First-principles data

Calculations on La4Ni4Ge2AsP in Imm2 with BEEF-vdW (remark: doubtful: it includes the strain energy of another functional's geometry) yield a ΔE_mix vs. P-6m2 La2Ni2GeAs and P-6m2 La2Ni2GeP of -1.122 meV atom⁻¹.